Simulation summary

We ran GGA-PBE on ZrTi3Se8 (Cmmm) and found that its unit cell volume is 575.7 Å³ and its number of formula units Z is 2.

When Ba2CuSe3 (#129) is calculated with r²SCAN, the unit cell volume (Z = 2) is 353.5 Å³.

When GaAl2P3 (Imm2) is calculated with PET-OMAD-S (machine-learned potential), the unit cell volume is 244.2 Å³ and the number of formula units Z is 2.

We ran HSEsol on Rb2AgPtBr6 (P-1) and found that its unit cell volume is 297.7 Å³, its number of formula units Z is 1 and its volume per atom is 29.77 Å³.

We ran HSE on copper aluminum sulfide (CuAlS2) (#160) and found that its unit cell volume (hexagonal axes) is 199.5 Å³ and its number of formula units Z is 3.

When MgV4O9 (#85) is calculated with r²SCAN+U, the unit cell volume (28 atoms) is 321.4 Å³ and the volume per atom is 11.48 Å³.

We ran GGA-PBEsol on Au3Cu (#47) and found that its unit cell volume (4 atoms) is 63.40 Å³ and its volume per atom is 15.85 Å³.

We ran r²SCAN on VMo3 (Fm-3m) and found that its unit cell volume (16 atoms) is 239.8 Å³ and its volume per atom is 14.99 Å³.

We ran SevenNet-l3i5 (machine-learned potential) on BaPdSn (#198) and found that its unit cell volume (Z = 4) is 375.8 Å³ and its volume per atom is 31.32 Å³.

When LiCoSc2 (#225) is calculated with SevenNet-0 (machine-learned potential), the unit cell volume is 270.3 Å³, the number of formula units Z is 4 and the volume per atom is 16.89 Å³.

When CaMn3O(PO4)3 (#11) is calculated with r²SCAN+U, the unit cell volume is 464.8 Å³ and the number of formula units Z is 2.

We ran HSE on TiRhCuGa (F-43m) and found that its unit cell volume is 221.4 Å³ and its number of atoms in the cell is 16.

When RhPtGe2 (#31) is calculated with r²SCAN, the unit cell volume (8 atoms) is 125.8 Å³.

We ran GGA-PBEsol on NiCu (#65) and found that its unit cell volume (Z = 2) is 43.34 Å³ and its volume per atom is 10.83 Å³.

When Pd2SBr2 (#141) is calculated with rev-vdW-DF2, the unit cell volume is 582.4 Å³, the number of formula units Z is 4 and the volume per atom is 29.12 Å³.

When ScPb2TaO6 (#123) is calculated with GGA-PBE, the unit cell volume is 137.9 Å³ and the number of formula units Z is 1.

When KSrCuWO6 (F-43m) is calculated with r²SCAN, the unit cell volume is 474.4 Å³, the number of formula units Z is 4 and the volume per atom is 11.86 Å³.

We ran r²SCAN+D3(BJ) on SnGeS2Se2 (#8) and found that its unit cell volume is 274.9 Å³, its number of formula units Z is 2 and its volume per atom is 22.91 Å³.

When RbNa9Pt14Cu5Au (#12) is calculated with GGA-PBEsol, the unit cell volume (120 atoms) is 2054 Å³.

When magnesium dichloride (MgCl2) (#189) is calculated with vdW-DF-cx, the unit cell volume is 195.8 Å³ and the number of formula units Z is 3.

When ScTa3C3 (#63) is calculated with GGA-PBEsol, the unit cell volume is 352.5 Å³ and the number of formula units Z is 4.

When Cd3GeO4 (P1) is calculated with GGA-PBEsol, the unit cell volume is 130.0 Å³ and the number of atoms in the cell is 8.

When MnGa2I2Br6 (#12) is calculated with r²SCAN+U+rVV10, the unit cell volume (22 atoms) is 739.9 Å³.

When Rb2HgTe2 (#72) is calculated with optB86b-vdW, the unit cell volume is 824.0 Å³ and the number of atoms in the cell is 20.